First-principles data

With HSE, we obtain for Cu2ZnBr4 (I-42m, tetragonal) a unit cell volume (Z = 2) of 374.5 Å³.
With r²SCAN, we obtain for La2ScZr4S10 (C2/m) a unit cell volume (Z = 2) of 718.4 Å³ and a volume per atom of 21.13 Å³.
With r²SCAN, we obtain for Zr6CdTl (Fm-3m, cubic) a unit cell volume of 710.1 Å³ and a number of formula units Z of 4.
With SevenNet-l3i5 (machine-learned potential), we obtain for InGeSb (P3m1, trigonal) a unit cell volume of 82.05 Å³ and a number of formula units Z of 1.
Calculations on BaCaAuP (F-43m, cubic) with GGA-PBEsol yield a unit cell volume of 412.4 Å³ and a number of formula units Z of 4.
With r²SCAN, we obtain for TaCuAl (Amm2, orthorhombic) a unit cell volume (Z = 8) of 344.4 Å³.
Calculations on Ti6CuP2 (P-62m, hexagonal) with r²SCAN yield a unit cell volume (9 atoms) of 134.6 Å³ and a volume per atom of 14.95 Å³.
Calculations on TiGePo (I4/mmm, tetragonal) with r2SCAN+rVV10 yield a unit cell volume of 273.4 Å³, a number of formula units Z of 4 and a volume per atom of 22.78 Å³.
With r²SCAN, we obtain for Y5Pd2 (C2/c, monoclinic) a unit cell volume of 771.1 Å³ and a number of atoms in the cell of 28.
Calculations on NaSr2O (Cmme, orthorhombic) with r²SCAN yield a unit cell volume of 610.1 Å³ and a number of atoms in the cell of 16.
Calculations on LaAcO2Te (Cmmm, orthorhombic) with r²SCAN yield a unit cell volume of 473.0 Å³ and a number of formula units Z of 4.
Calculations on Y2Ir2Zn (Immm, orthorhombic) with revTPSS yield a unit cell volume (10 atoms) of 196.2 Å³ and a volume per atom of 19.62 Å³.